First-principles data

## La3AuC (space group C2/m)
DFT-r2SCAN results
modulus of elasticity in shear: 18.0 GPa
Young's modulus of elasticity: 48.1 GPa
Poisson's ratio (μ): 0.34
density ρ: 7.58 g/cm3
bulk modulus (K): 46.6 GPa
universal elastic anisotropy (A_U): 0.60

## potassium μ-oxo-bis(pentachlororuthenate(IV)) (space group I4/mmm)
r2SCAN+rVV10 results
modulus of elasticity in shear: 12.0 GPa
Young's modulus of elasticity: 30.2 GPa
Poisson's ratio (μ): 0.26
density ρ: 2.89 g/cm3
bulk modulus (K): 20.7 GPa
universal elastic anisotropy (A_U): 0.21

## La4Ir2Au (space group R-3m)
r2SCAN+rVV10 results
modulus of elasticity in shear: 16.0 GPa
Young's modulus of elasticity: 42.1 GPa
Poisson's ratio (μ): 0.32
density ρ: 8.91 g/cm3
bulk modulus (K): 35.1 GPa
universal elastic anisotropy (A_U): 1.6

## Rh5In4Ga (space group P4/mmm)
DFT-r2SCAN results
modulus of elasticity in shear: 68.2 GPa
Young's modulus of elasticity: 181 GPa
Poisson's ratio (μ): 0.33
density ρ: 10.9 g/cm3
bulk modulus (K): 178 GPa
universal elastic anisotropy (A_U): 0.78

## LaPtGa2Al (space group Imm2)
DFT-r2SCAN results
modulus of elasticity in shear: 45.5 GPa
Young's modulus of elasticity: 118 GPa
Poisson's ratio (μ): 0.30
density ρ: 8.29 g/cm3
bulk modulus (K): 97.7 GPa
universal elastic anisotropy (A_U): 0.13

## YVGe3 (space group P63/mmc)
DFT-r2SCAN results
modulus of elasticity in shear: 56 GPa
Young's modulus of elasticity: 141 GPa

## C12H14CuN4O4 (space group P21)
r2SCAN+rVV10 results
modulus of elasticity in shear: 5.4 GPa
Young's modulus of elasticity: 14.5 GPa
Poisson's ratio (μ): 0.34
density ρ: 1.72 g/cm3
bulk modulus (K): 10.7 GPa
universal elastic anisotropy (A_U): 4.0

## CsBiMnCl6 (space group P312)
r2SCAN+U+rVV10 results
modulus of elasticity in shear: 5 GPa
Young's modulus of elasticity: 14 GPa

## Sc5PtAg4 (space group P4/mmm)
DFT-r2SCAN results
modulus of elasticity in shear: 36.5 GPa
Young's modulus of elasticity: 97.3 GPa
Poisson's ratio (μ): 0.33
density ρ: 7.27 g/cm3
bulk modulus (K): 98.2 GPa
universal elastic anisotropy (A_U): 0.48

## MgFe2O(PO4)2 (space group Pnma)
r2SCAN+U results
modulus of elasticity in shear: 45 GPa
Young's modulus of elasticity: 114 GPa

## TaFeRuGa (space group F-43m)
DFT-r2SCAN results
modulus of elasticity in shear: 133 GPa
Young's modulus of elasticity: 340 GPa
Poisson's ratio (μ): 0.27
density ρ: 12.4 g/cm3
bulk modulus (K): 250 GPa
universal elastic anisotropy (A_U): 0.03

## SrCoTeO6 (space group C2)
r2SCAN+U results
modulus of elasticity in shear: 52.4 GPa
Young's modulus of elasticity: 136 GPa
Poisson's ratio (μ): 0.29
density ρ: 5.15 g/cm3
bulk modulus (K): 102 GPa
universal elastic anisotropy (A_U): 1.0